Formula & Symmetry & Method & Remark & Formation enthalpy [eV/atom] \\
\hline
DyAl2PBr6 & Cmcm & r2SCAN+rVV10 & - & -1.3 \\
C$_{28}$H$_{2}$O$_{10}$N$_{28}$S$_{4}$ & P-1 & HSE06+D3 & - & 0.2 \\
GdNi$_{5}$Si$_{3}$ & Pnma & DFT-r2SCAN & - & -0.7 \\
CdZn2S2Se & P63mc & vdW-DF3-opt2 & doubtful: it includes the strain energy of another functional's geometry & -0.7 \\